Calculated properties

Formula; Symmetry; Method; Result
IrPdAgO4; Imma; DFT (r2SCAN); magnetic moment per atom 0.00 Bohr magnetons per atom
C20H13NO2; P21; r2SCAN+rVV10 shifted to the HSE06 gap; "threshold energy for direct absorption of 1 per micrometer 2.88 eV; calculated absorption onset energy minus bandgap 0.12 eV; threshold energy for direct absorption of 10 per micrometer 2.88 eV; direct contribution to the absorption coefficient at 589 nm 0.00 per μm; ideal solar cell efficiency η (thickness L = 0.5 μm, direct absorption) 5.8 %"